Formula  Symmetry  Case  Method  Result  experiment
SrGa2Si2O8  P21/c  -  DFT-r2SCAN  isochoric molar heat capacity at 50 K 39 J/(mol K); isochoric molar heat capacity at 100 K 96 J/(mol K); isochoric molar heat capacity at 200 K 172 J/(mol K); isochoric molar heat capacity at 298 K 220 J/(mol K); isochoric molar heat capacity at 600 K 286 J/(mol K); isochoric molar heat capacity at 1000 K 308 J/(mol K)  -
Ca2Pd3ZnSn4  P-4m2, tetragonal  -  DFT-r2SCAN  hull distance 59 meV atom⁻¹; cohesive energy of the solid 3.71 eV atom⁻¹; total density of states (TDOS) at EF 0.42 per eV per atom; unrenormalized Sommerfeld coefficient γ0 9.9 mJ/(mol K²); ρ_calc 6.99 g/cc; SOC-corrected formation energy -0.605 eV atom⁻¹  -
YNbP2  R-3m, rhombohedral  constrained to the YHfP2 lattice  PBEsol+DMFT  electronic specific heat coefficient Cel/T 4.680 mJ/(mol K²)  -
TiB  Cmcm  -  PBEsol+DMFT  electronic specific heat coefficient Cel/T 2.698 mJ/(mol K²)  TiB (Pnma): Sommerfeld coefficient 2.96 mJ/(mol K²)
Au2AgGe  Fm-3m, cubic  -  DFT-r2SCAN  hull distance 132 meV atom⁻¹; cohesive energy of the solid 3.32 eV atom⁻¹; total density of states (TDOS) at EF 0.17 per eV per atom; unrenormalized Sommerfeld coefficient γ0 1.56 mJ/(mol K²); ρ_calc 13.43 g/cc; SOC-corrected formation energy 0.091 eV atom⁻¹  -
NiCu14Si  Amm2  -  DFT-r2SCAN  hull distance 31 meV atom⁻¹; cohesive energy of the solid 4.02 eV atom⁻¹; total density of states (TDOS) at EF 0.32 per eV per atom; unrenormalized Sommerfeld coefficient γ0 12.2 mJ/(mol K²); ρ_calc 8.91 g/cc  -
RuCo2Ga  Fm-3m, cubic  -  PBEsol+DMFT  electronic specific heat coefficient Cel/T 107.56 mJ/(mol K²)  -
Nb2AlN  P63/mmc, hexagonal  -  PBEsol+DMFT  electronic specific heat coefficient Cel/T 2.928 mJ/(mol K²)  -
TiCoBi  F-43m, cubic  -  DFT-r2SCAN  S_vib(50 K) 9.0 J/(mol K); S_vib(100 K) 29.7 J/(mol K); S_vib(200 K) 67.8 J/(mol K); S_vib(298 K) 94.5 J/(mol K); S_vib(600 K) 144.9 J/(mol K); S_vib(1000 K) 182.7 J/(mol K)  -
Na2NiZnO4  P2/m  -2.4% uniaxial strain along [100]  PBEsol+DMFT  electronic specific heat coefficient Cel/T 17.424 mJ/(mol K²)  -
La2AgAl4Si3  P-4m2, tetragonal  -  DFT-r2SCAN  hull distance 113 meV atom⁻¹; cohesive energy of the solid 4.27 eV atom⁻¹; total density of states (TDOS) at EF 0.37 per eV per atom; unrenormalized Sommerfeld coefficient γ0 8.8 mJ/(mol K²); ρ_calc 4.83 g/cc  -
RbBe2P3O10  C2/c, monoclinic  -  DFT-r2SCAN  isochoric molar heat capacity at 50 K 43 J/(mol K); isochoric molar heat capacity at 100 K 93 J/(mol K); isochoric molar heat capacity at 200 K 176 J/(mol K); isochoric molar heat capacity at 298 K 237 J/(mol K); isochoric molar heat capacity at 600 K 333 J/(mol K); isochoric molar heat capacity at 1000 K 371 J/(mol K)  -